Calculated properties

CaAu₂F₁₂ (P4̄m2, #115) was studied in r²SCAN+rVV10, where its slope of E_g versus pressure equals -60.6 meV/GPa, its calculated slope of E_g versus the natural logarithm of volume equals 1.10 eV, its calculated logarithmic volume derivative of the minimum direct bandgap equals 1.10 eV and its bulk modulus B equals 18.1 GPa.